First-principles data

At the r²SCAN level, the (001) surface of Ag3Sb (Pmm2) (ending in half a plane of Sb over Ag) shows a vacuum work function of 4.4 eV.
At the BEEF-vdW level, the (1 0 0) surface of tetragonal SrAu2P (No. 119) (thickness t = 4.3 Å) shows a vacuum work function of 3.9 eV.
At the BEEF-vdW level, the (0 0 1) surface of tetragonal ZrTiPd (No. 129) (thickness t = 10.5 Å) shows a vacuum work function of 4.2 eV.
According to HSE06, the (010) surface of VHf2NbC4 (C2/m) (7.9 Å film) has a vacuum work function of 3.5 eV.
At the r²SCAN level, the (10-11) surface of hexagonal HfO (No. 189) shows a vacuum work function of 3.2 eV.
According to r²SCAN, the (10-10) surface of hexagonal ScZn2 (No. 194) (thickness t = 4.5 Å) has a vacuum work function of 3.6 eV.
At the r²SCAN level, the (0 2 1) surface of orthorhombic HfZr2N (No. 36) (Hf termination above Hf and N) shows a vacuum work function of 3.5 eV.
According to r²SCAN, the (1 0 1) surface of tetragonal Ca2Mn3CuGe4 (No. 115) (2 Ca termination above MnCu) has a vacuum work function of 2.3 eV.
At the GGA-PBEsol level, the (11-20) surface of hexagonal AcVGe3 (No. 194) shows a vacuum work function of 4.1 eV.
According to HSE06, the (11-20) surface of rhombohedral IrCo2NiGa4 (No. 166) (thickness t = 10.3 Å) (remark: doubtful: the cells may be in different spin or electronic states, so their differences needn't come from the stated change) has a vacuum work function of 4.9 eV.
At the r²SCAN level, the (101) surface of Sr2IrIn8 (P4/mmm) (ending in half a plane of In over In and Sr) shows a vacuum work function of 3.1 eV.
At the r²SCAN level, the (0 1 1) surface of orthorhombic Zr3NiIr2GaAl2 (No. 38) (half a layer of Ga termination above Ir) shows a vacuum work function of 4.3 eV.
At the r²SCAN level, the (0 1 1) surface of orthorhombic La2NiRhGe4 (No. 38) (La termination above Ge and Rh) shows a vacuum work function of 3.0 eV.
At the r²SCAN level, the (1 1 0) surface of tetragonal FeCo5Ga4 (No. 123) (thickness t = 4.0 Å) (remark: doubtful) shows a vacuum work function of 4.7 eV.
At the r²SCAN+rVV10 level, the (310) surface of Sc5GaTe4 (I4/m) shows a vacuum work function of 3.6 eV.
At the r²SCAN level, the (1 1 1) surface of cubic Ni3CdN (No. 221) (half a layer of N termination above Ni3Cd) shows a vacuum work function of 4.9 eV.